## C₄H₁₂GaNO (P2₁/c)
HSE06 results
theoretical minimum direct band gap: 6.03 eV
theoretical E_g (with SOC): 6.00 eV

## Mg₄B₆O₁₃ (I4̄3m)
r2SCAN results
energy separation ΔE to the next valence band: 0.00 eV

## Cu₄BaAs₂ (R3̄m)
r2SCAN + spin-orbit coupling results
remark: The undoped crystal's own electrons and holes change the coefficient by 10 μV/K or more up to 10²¹ per cm³ at 300 K, up to 10²¹ at 600 K and up to 10²¹ at 900 K, and the second set's often at heavier doping and lower temperature too. Those values, of which some even have their sign reversed, hang on the overlap, and on giving electrons and holes the same relaxation time. r2SCAN can close a real gap
σ/τ (undoped, 300 K): 170 ×10¹⁸ per Ω m s
σ/τ (undoped, 600 K): 170 ×10¹⁸ per Ω m s
σ/τ (undoped, 900 K): 180 ×10¹⁸ per Ω m s

## InSc₃N₄ (100) (Pmmn), 8.0 Å film
HSE12 results
theoretical bandgap energy: 0.65 eV

## TaMoCo4Al2 (P4/mmm), +0.75% biaxial strain in the (001) plane
PBEsol results
electronic DOS in a window of about ±0.2 eV centered on the Fermi energy: 0.767 states/eV per atom
near-E_F spin polarization: -19.76 %
maximum local spin moment: 1.012 μ_B
strain energy E_s: 1.046 meV per atom
average in-plane stress (tensile positive): 1.887 GPa

## K2CoF2Br2 (C2/m)
PBEsol+DMFT results
largest screened d-shell local moment in the paramagnetic phase: 2.940 μ_B
instantaneous d-shell moment (maximum over sites): 2.955 μ_B

## CuIr₆Ti₅ (Immm)
r2SCAN results
ΔE_f: -0.84 eV per atom

## IrTi₃Hf₂ (R3̄m)
vdW-DF3-opt2 results
average volume per atom: 17.6 Å^3/atom

## AcCl₃ (P6₃/m), magnesium substitutional on actinium
r2SCAN+rVV10 with HSE06 band edges results
no. of unpaired electrons for defect charge +3: 0.00
no. of unpaired electrons for defect charge +1: 0.00
no. of unpaired electrons for defect charge 0: 1
no. of unpaired electrons for defect charge -1: 0.00

## Bi₃Ca₂Ba₂ (C2/m)
r2SCAN+rVV10 results
incompressibility: 28 GPa

## RuZrTi₂N₄ (P6̄m2), at 9 GPa
HSE06 results
remark: doubtful: the cell isn't fully relaxed
average volume per atom: 10.0 Å^3/atom

## Rb3CaNp2S6 (C2/m)
r2SCAN+rVV10 results
average volume per atom: 28.0 Å^3/atom

## Y5Sc3Sb8 (R-3m)
HSE06 results
theoretical E_g (with SOC): 0.00 eV

## MnRb₂Se₂ (Ibam)
r2SCAN+rVV10 results
maximum sphere-projected spin moment: 4.19 μ_B

## RhNb₄Ti₄ (100) (I4/mmm), 9.6 Å film
r2SCAN results
theoretical bandgap energy: 0.00 eV

## NiCaO₃ (R3̄c)
r2SCAN+U results
density of states at the Fermi level: 0.30 per eV per atom

## ZnCaSi₂O₆ (C2/c)
r2SCAN results
Zn quadrupolar coupling magnitude: 27.9 MHz
highest Zn NQR frequency: 8.37 MHz
principal EFG component V_zz at the Si site: -2.60 ×10²¹ V/m²
silicon electric field gradient (EFG) asymmetry parameter: 0.33

## Hf₃Sc₂YC₆ (C2/m)
PET-OMAD-S (machine-learned potential) results
average volume per atom: 12.9 Å^3/atom

## Na₂ErWO₈P (Ibca)
HSE06 results
remark: 4f levels left out
theoretical bandgap energy: 6.48 eV

## Ga₂RuNiSr (I4̄m2)
r2SCAN results
elastic stiffness C11: 140 GPa
elastic stiffness C12: 44.9 GPa
elastic stiffness C13: 46.3 GPa
elastic stiffness C33: 83.8 GPa
elastic stiffness C44: 42.5 GPa
elastic stiffness C66: 48.6 GPa

## C₁₀H₇NS (P1̄)
r2SCAN+rVV10 results
elastic stiffness C11: 16.3 GPa
elastic stiffness C12: 8.6 GPa
elastic stiffness C13: 6.7 GPa
elastic stiffness C22: 15.6 GPa
elastic stiffness C23: 6.0 GPa
elastic stiffness C33: 31.2 GPa

## SiO2 (I-42d)
r2SCAN results
remark: signs depend on the cell's orientation
linear electro-optic coefficient r41: -0.52 pm/V
linear electro-optic coefficient r63: -0.47 pm/V

## Y₄CaSi₃O₁₃ (P6₃)
r2SCAN results
square root of the per-axis mean-square displacement (MSD) of Ca at 0 K: 0.049 Å
square root of the per-axis mean-square displacement (MSD) of Y at 0 K: 0.036 Å
square root of the per-axis mean-square displacement (MSD) of Si at 0 K: 0.040 Å
square root of the per-axis mean-square displacement (MSD) of O at 0 K: 0.058 Å

## Sc₆AsP₂Sb₃ (C2/m), -1.5% biaxial strain in the (010) plane, other dimensions held
HSE06 results
theoretical bandgap energy: 0.00 eV

## RuNiY₂ (P4/mmm)
r2SCAN results
remark: metallic, and in good metals electrons carry most of the heat
Wiedemann–Franz estimate of κ_e at room temperature: 86 W/m·K
Pugh ratio (K/G): 2.13
longitudinal sound velocity: 4.80 km/s
transverse acoustic velocity: 2.58 km/s
average speed of sound: 2.88 km/s
Debye temperature (Θ_D): 320 K
κ_min: 0.77 W/m·K

## MnAg₃F₆ (P2₁/c)
r2SCAN+U results
conduction-band density-of-states effective mass: 3.5 m₀
effective density of states at the conduction band edge at room temperature: 1.7e+20 cm^-3
energy distance to the next-lowest conduction band with the same spin orientation: 0.05 eV
separation between the spin-up and spin-down conduction band minima: 0.23 eV
hole eff. mass: 2.1 m₀
DOS effective mass m*_DOS (holes): 1.4 m₀

## CoNa₂GeO₄ (Pc)
r2SCAN+U and HSE06 results
frequency of the strongest IR mode: 701 cm⁻¹
intensity of the strongest infrared line: 556 km/mol
total IR intensity: 3505 km/mol
highest polar longitudinal optical phonon frequency: 796 cm⁻¹

## La2GaAl (P4/mmm)
r2SCAN results
La 5d electron count per atom (filled states): 2.2
normalized first moment of the occupied La 5d projected density of states about E_F: -1.84 eV
La 4f electron count per atom (filled states): 0.2
normalized first moment of the occupied La 4f projected density of states about E_F: -0.98 eV
Ga 4s electron count per atom (filled states): 1.2
normalized first moment of the occupied Ga 4s projected density of states about E_F: -5.88 eV

## PdF₄ (010) (Fdd2), a half layer of F termination above a half layer of F and Pd
r2SCAN results
remark: The electron affinity lies outside the usual range, so it may be wrong
outward relaxation of surface F atoms relative to the slab center: -0.49 Å

## Bi₂NdO₄I (P4/mmm), antisite oxygen on the iodine sublattice, in the growth that favours it most
r2SCAN with HSE06 band edges results
formation energy (E_F = E_g/2): 1.38 eV

## Hg₄Sr₂Ba (Immm)
HSE06 results
average volume per atom: 33.9 Å^3/atom

## Ti4ZnInO2 (P-6m2)
r2SCAN results
principal EFG component V_zz at the Zn site: -9.61 ×10²¹ V/m²
zinc electric field gradient (EFG) asymmetry parameter: 0.00
Zn quadrupolar coupling magnitude: 28.3 MHz
highest Zn NQR frequency: 8.50 MHz
principal EFG component V_zz at the In site: -19.9 ×10²¹ V/m²
indium electric field gradient (EFG) asymmetry parameter: 0.00